compound; space group; method; remark; result
MgO2; Pa-3; DFT-r2SCAN; -; "unit-cell volume (Z = 4) 112.9 Å³; volume per atom 9.410 Å³"
NiCoCr6Nb2Ti2; P2/m; HSEsol; -; "cell volume V 151.5 Å³; number of atoms in the cell 12"
FeGa2; Fm-3m; DFT-r2SCAN; "not the ground state; doubtful"; "unit-cell volume 178.2 Å³; number of atoms in the cell 12"
CuLuSe2; P2_1/c; r2SCAN+rVV10; -; "volume of the unit cell 320.3 Å³; number of formula units Z 4"
Al11NiTa4; C222; SevenNet-0 (machine-learned potential); -; "unit cell volume 501.3 Å³; number of formula units Z 2"
RuIrCuAl; P4mm; DFT-r2SCAN; -; volume of the unit cell (4 atoms) 52.36 Å³
ZnMg7S8; Cmmm; DFT-PBEsol; -; "unit cell volume 549.6 Å³; number of atoms in the cell 32"
AgScKFrCl6; F-43m; DFT-HSE06; -; conventional cell volume (40 atoms) 1158 Å³
Bi2AuTe; R-3m; r2SCAN+rVV10; -; "volume of the conventional unit cell (hexagonal axes) 343.6 Å³; number of atoms in the cell 12; volume per atom 28.63 Å³"
Ge5Se6; C2/m; DFT-r2SCAN; -; cell volume (Z = 2) 501.4 Å³
PtAuAg2; C2/m; DFT-PBEsol; -; cell volume V (8 atoms) 129.4 Å³
InZnAgSe3; Cm; DFT-r2SCAN; -; "cell volume V 314.2 Å³; number of formula units Z 2; volume per atom 26.18 Å³"
SnV; P6/mmm; PET-OMat-S (machine-learned potential); -; unit cell volume (6 atoms) 119.4 Å³
Fe3MnHf4; P4/mmm; DFT-PBEsol; -; "conventional cell volume 119.4 Å³; number of formula units Z 1"
Na2BaBiH; P4/mmm; r2SCAN+rVV10; -; unit cell volume (Z = 1) 136.2 Å³
SrBaO2; P4/mmm; DFT-PBE; -; "unit-cell volume 79.79 Å³; number of formula units Z 1"
AlGaMgTe4; I-4; r2SCAN+rVV10; -; "cell volume 445.1 Å³; number of formula units Z 2"
ZrTeClI; R3m; DFT (LDA); -; "unit cell volume (hexagonal axes) 336.4 Å³; number of formula units Z 3"
TaLaO4; P-4m2; DFT-PBE; -; cell volume V (Z = 1) 76.46 Å³
Au4Ag3La2; Fmmm; DFT-r2SCAN; -; "unit cell volume 777.6 Å³; number of formula units Z 4"
GaKGeSe4; I-4; DFT-HSE06; -; "unit cell volume (14 atoms) 425.2 Å³; volume per atom 30.37 Å³"
NiPd2PtSi4; Pm; SevenNet-l3i5 (machine-learned potential); -; "volume of the unit cell 115.3 Å³; number of atoms in the cell 8"
GaHI4; P-1; r2SCAN+rVV10; -; "volume of the unit cell 423.7 Å³; number of formula units Z 2; volume per atom 35.31 Å³"
Ti7Mg17O32; C2; DFT-r2SCAN; -; unit cell volume (Z = 2) 1206 Å³